1. tetragonal Y2ScAl2 (space group P4/mbm, no. 127): r2SCAN meta-GGA net magnetization 0.00 Bohr magnetons per atom
2. Hf6Ga3Ge6SiTe2 (space group Imm2): r2SCAN+rVV10 crystal elongation from the Wulff construction 1.03, ECS flatness 4.86, fraction of the Wulff shape covered by the predominant {hkl} family 72 %, weighted surface energy of the Wulff shape 0.68 J m⁻², E_form (5 nm NP) -0.454 eV atom⁻¹, equilibrium crystal shape (ECS) sphericity Ψ 0.62
3. triclinic C12H12Cl4N2Ni (space group P-1, no. 2), on the lattice of C12H12Cl4N2Pd: DFT (PBEsol) calculated VBM–CBM gap 0.55 eV
4. BaSr4Au2O8 (space group I4/mmm), interstitial H: r2SCAN with HSE06 band edges transition level ε(1+/0) measured from the VBM 2.10 eV, transition level ε(1+/0) measured down from the CBM 0.91 eV